Crystal	Symmetry	Theory	Result
WMoSeTe3	Pm	optB88-vdW	cell volume 313.2 Å³; number of atoms in the cell 12
2H-Ag	-	EAM (force field)	cell volume (2 atoms) 34.43 Å³
BaS2	C2/c	MACE-MPA-0+D3(BJ) (machine-learned potential)	cell volume (Z = 4) 352.8 Å³
CaZn2Al2	P4/nmm	PET-OMat-S (machine-learned potential)	cell volume (10 atoms) 197.1 Å³